With HSE06, we obtain for Y<sub>2</sub>Pt<sub>4</sub>InAl [P-3m1, #164] (remark: doubtful: it includes the strain energy of another functional's geometry) a formation energy per atom of -1.22 eV/atom.
Calculations on monoclinic WO<sub>3</sub> [P2<sub>1</sub>/c, #14] with BEEF-vdW yield a formation energy per atom of -2.15 eV/atom. Experimentally, it has a formation enthalpy of -201.45 kcal/mol (298 K, yellow form).
With SOGGA, we obtain for LiBa2NbO6 [Fm-3m] a frequency of the lowest Γ-point optical mode (negative values denote imaginary frequencies) of 108.8 1/cm.
With GGA-PBEsol, we obtain for tetragonal La₃AuN₃ [P4/mmm] (+0.75% uniaxial strain along [100]) a V/N of 18.0 Å³ per atom.
With r²SCAN, we obtain for Sc<sub>3</sub>MgZr<sub>2</sub> [P4/mmm, #123] a modulus of the zirconium nuclear quadrupole coupling e²Qq/h of 4.42 MHz and a highest ν<sub>NQR</sub>(Zr) of 1.33 MHz.
With r2SCAN with the coupling to phonons, we obtain for Li5RhN4 [P4/m] (spin-orbit: if heavy) a linear specific heat coefficient γ<sub>el</sub> (r2SCAN, incl. any SOC correction) of 8.41 mJ/(mol K²).
With r2SCAN, with independent particles, we obtain for Hf<sub>2</sub>CuGa<sub>3</sub> [Cm, #8] an imaginary part of the film's refractive index at 365 nm of 2.55 and a real part of the film's complex refractive index at 365 nm of 2.92.
With r2SCAN+rVV10, we obtain for BiInS [C2/m, #12] a V/N of 29.9 Å³ per atom.
Calculations on MgV4O8 [C2] with HSE06 yield a calculated smallest valence-to-conduction band separation at the same k-point of 2.08 eV.
With r2SCAN+rVV10 and r2SCAN, we obtain for LaAgTe2 [P21/c] a Fröhlich coupling constant α for electrons of 0.694, a polaron binding energy for electrons of 13 meV, a conduction-band polaron mass of 0.37 m_e, an α<sub>h</sub> of 0.725, a polaron binding energy E<sub>p</sub> (holes) of 13 meV and a polaron-renormalised hole mass of 0.35 m_e.
With r2SCAN+rVV10, we obtain for ordered Hg<sub>0.5</sub>Cd<sub>0.5</sub>Se [Pmn2<sub>1</sub>, #31] an elastic constant C<sub>11</sub> of 77.2 GPa, an elastic constant C<sub>12</sub> of 35.4 GPa, an elastic constant C<sub>13</sub> of 49.2 GPa, an elastic constant C<sub>22</sub> of 75.9 GPa, an elastic constant C<sub>23</sub> of 48.5 GPa and an elastic constant C<sub>33</sub> of 63.2 GPa.
Calculations on LiBaNpTe<sub>3</sub> [Cmcm, #63] with r2SCAN+rVV10 yield a mean Bader atomic volume of lithium of 3.8 Å^3, a mean Bader atomic volume of barium of 29.2 Å^3, a mean Bader atomic volume of neptunium of 23.8 Å^3 and a mean Bader atomic volume of tellurium of 47.7 Å^3.